CdMgSe2 in I-42d by r²SCAN+rVV10 => EFG tensor eigenvalue V_zz for Se -7.26 ×10²¹ V/m², η_Q(Se) 0.84
CdMgGe2O6 in C2/c by r2SCAN => EFG tensor eigenvalue V_zz for Ge -10.7 ×10²¹ V/m², η_Q(Ge) 0.52, magnitude of e²qQ/h at the Ge site 50.7 MHz, highest nuclear quadrupole resonance frequency of germanium 8.27 MHz
NiTeSe2 in P21 by r²SCAN+rVV10 => EFG tensor eigenvalue V_zz for Ni -11.3 ×10²¹ V/m², η_Q(Ni) 0.06, magnitude of e²qQ/h at the Ni site 44.1 MHz, highest nuclear quadrupole resonance frequency of nickel 22.1 MHz, EFG tensor eigenvalue V_zz for Te -60.3 ×10²¹ V/m², η_Q(Te) 0.25
AgRbSbCl6 in P312 by r²SCAN+rVV10 => EFG tensor eigenvalue V_zz for Rb -1.52 ×10²¹ V/m², η_Q(Rb) 0.00, magnitude of e²qQ/h at the Rb site 4.91 MHz, highest nuclear quadrupole resonance frequency of rubidium 2.46 MHz, EFG tensor eigenvalue V_zz for Ag 2.16 ×10²¹ V/m², η_Q(Ag) 0.00